{"formula": "titanium ruthenium oxide Ti₂RuO₆", "sg": "P-31m", "xc": "DFT (r2SCAN)", "crystal density [g/cm3]": 5.27, "energy above the convex hull of competing phases [meV atom⁻¹]": 129, "cohesive energy [eV per atom]": 6.12}
{"formula": "lanthanum bismuth oxide La₃BiO", "sg": "Pm-3m", "xc": "r2SCAN+rVV10", "crystal density [g/cm3]": 8.29, "energy above the convex hull of competing phases [meV atom⁻¹]": 99, "cohesive energy [eV per atom]": 5.33, "DOS at the Fermi level [per eV per atom]": 1.01}
{"formula": "hafnium tantalum oxide HfTa₂O₇", "sg": "Pnma", "xc": "r2SCAN+rVV10", "crystal density [g/cm3]": 8.92, "energy above the convex hull of competing phases [meV atom⁻¹]": 22, "cohesive energy [eV per atom]": 7.66}
{"formula": "Nb2Cr2C3", "sg": "R-3m", "xc": "DFT (r2SCAN)", "crystal density [g/cm3]": 6.94, "energy above the convex hull of competing phases [meV atom⁻¹]": 12, "cohesive energy [eV per atom]": 6.45, "DOS at the Fermi level [per eV per atom]": 0.19}
{"formula": "hafnium zirconium carbide Hf₂ZrC₂", "sg": "R-3m", "xc": "DFT (r2SCAN)", "crystal density [g/cm3]": 10.32, "energy above the convex hull of competing phases [meV atom⁻¹]": 45, "DOS at the Fermi level [per eV per atom]": 0.50}
{"formula": "gadolinium copper oxide Gd₃CuO₆", "sg": "Cmc2₁", "xc": "r2SCAN+U", "crystal density [g/cm3]": 7.60, "energy above the convex hull of competing phases [meV atom⁻¹]": 88}
{"formula": "Y(OH)S", "sg": "P21/m", "xc": "DFT (r2SCAN)", "crystal density [g/cm3]": 3.69, "energy above the convex hull of competing phases [meV atom⁻¹]": -15, "cohesive energy [eV per atom]": 5.34}
{"formula": "Ga₄Sn₂TeS", "sg": "I-4", "xc": "hybrid DFT (HSE06)", "crystal density [g/cm3]": 5.089, "mean nearest-neighbor separation [angstrom]": 2.554, "a-axis lattice constant [angstrom]": 6.026, "c lattice constant [angstrom]": 12.15, "average distance between Te and its 4 nearest neighbours [angstrom]": 2.736, "average distance between S and its 4 nearest neighbours [angstrom]": 2.488}
{"formula": "Na2GdCl5", "sg": "Pnma", "xc": "DFT (r2SCAN)", "crystal density [g/cm3]": 3.33, "energy above the convex hull of competing phases [meV atom⁻¹]": 8, "cohesive energy [eV per atom]": 3.93}
{"formula": "Li2VF6", "sg": "P42/mnm", "xc": "DFT (r2SCAN)", "crystal density [g/cm3]": 3.20, "energy above the convex hull of competing phases [meV atom⁻¹]": -36, "cohesive energy [eV per atom]": 4.66}
{"formula": "AgPt2Se4", "sg": "P2/m", "xc": "r2SCAN+rVV10", "crystal density [g/cm3]": 8.79, "energy above the convex hull of competing phases [meV atom⁻¹]": 32, "cohesive energy [eV per atom]": 4.09}
{"formula": "indium gallium phosphide In₃GaP₄", "sg": "P-43m", "xc": "DFT (r2SCAN)", "crystal density [g/cm3]": 4.60, "energy above the convex hull of competing phases [meV atom⁻¹]": 19, "cohesive energy [eV per atom]": 3.34}
{"formula": "CsCl-type LiTl", "xc": "DFT (r2SCAN)", "crystal density [g/cm3]": 8.58, "energy above the convex hull of competing phases [meV atom⁻¹]": -27, "cohesive energy [eV per atom]": 2.08, "DOS at the Fermi level [per eV per atom]": 0.33}
{"formula": "ZrTiAs₂O", "sg": "C2/m", "xc": "DFT (r2SCAN)", "crystal density [g/cm3]": 5.480, "mean nearest-neighbor separation [angstrom]": 2.224, "a-axis lattice constant [angstrom]": 11.34, "b-axis lattice constant [angstrom]": 5.274, "c lattice constant [angstrom]": 7.152, "β (conventional cell) [deg]": 120.2}
{"formula": "InAsSe", "sg": "Pnma", "xc": "optB86b-vdW", "crystal density [g/cm3]": 5.58, "energy above the convex hull of competing phases [meV atom⁻¹]": 37}
{"formula": "silver gallium telluride Ag₂GaTe₃", "sg": "Cc", "xc": "r2SCAN+rVV10", "crystal density [g/cm3]": 6.13, "energy above the convex hull of competing phases [meV atom⁻¹]": 52, "cohesive energy [eV per atom]": 2.98, "DOS at the Fermi level [per eV per atom]": 0.49}
{"formula": "Ba₃AsN", "sg": "P6₃/mmc", "xc": "r2SCAN+rVV10", "remark": "elastically unstable", "crystal density [g/cm3]": 5.58}
{"formula": "ZnSnAsP", "sg": "I2₁2₁2₁", "xc": "DFT (r2SCAN)", "crystal density [g/cm3]": 5.04, "energy above the convex hull of competing phases [meV atom⁻¹]": 5}
{"formula": "cesium copper hafnium telluride CsCuHfTe₃", "sg": "P2₁/m", "xc": "r2SCAN+rVV10", "crystal density [g/cm3]": 6.40, "energy above the convex hull of competing phases [meV atom⁻¹]": -20, "cohesive energy [eV per atom]": 4.11}
{"formula": "Mg₃BiAs₂P", "sg": "P-3m1", "xc": "r2SCAN+rVV10", "crystal density [g/cm3]": 4.82, "energy above the convex hull of competing phases [meV atom⁻¹]": 43, "cohesive energy [eV per atom]": 3.06, "DOS at the Fermi level [per eV per atom]": 0.09}
{"formula": "WTe₃O₁₂", "sg": "P-1", "xc": "r2SCAN+rVV10", "crystal density [g/cm3]": 6.84, "energy above the convex hull of competing phases [meV atom⁻¹]": 9, "cohesive energy [eV per atom]": 4.45}
{"formula": "lithium zinc selenide Li₂ZnSe₂", "sg": "P3m1", "xc": "DFT (r2SCAN)", "crystal density [g/cm3]": 4.12, "energy above the convex hull of competing phases [meV atom⁻¹]": 37}
{"formula": "strontium cobalt oxide Sr₆Co₄O₁₃", "sg": "Cmmm", "xc": "DFT (r2SCAN)", "crystal density [g/cm3]": 5.35, "energy above the convex hull of competing phases [meV atom⁻¹]": 54, "cohesive energy [eV per atom]": 5.11}
{"formula": "manganese(IV) sulfate (Mn(SO₄)₂)", "sg": "C2/m", "xc": "r2SCAN+U+rVV10", "crystal density [g/cm3]": 3.23}